Computed values

At the r2SCAN level, ZrMoP2 (Imm2) shows a total moment μ_tot of 0.00 μB per formula unit. According to r2SCAN, monoclinic Hg2Ge3S7 (P2, #3) has a net magnetic moment of 0.00 μB/formula unit. At the r2SCAN level, cubic ZnNi5O8 (F-43m, #216) (remark: another spin order may be lower) shows a total spin moment per formula unit of 2.00 μB. According to MS2, tetragonal SnMn6Ge (P4/mmm, #123) (remark: not the ground state) has a net moment per formula unit of 13.66 μB. At the PBEsol+SOC level, trigonal IrLiRbF6 (P312, #149) shows a magnetic moment per formula unit of 0.41 μB. According to r2SCAN, tetragonal FeV (P4/nmm, #129) (remark: doubtful; other calculations of this phase find no net moment) has a magnetic moment of 1.44 μB/formula unit. According to r2SCAN, trigonal Sc2CF2 (P-3m1, #164) has a magnetic moment of 0.00 μB/formula unit. According to r2SCAN, orthorhombic CrGe4 (Pmma, #51) has a net magnetic moment of 0.00 μB/formula unit.